DFT results

γ′-PdFe3N was studied in SCAN, where its volume of the unit cell (5 atoms) equals 56.62 Å³.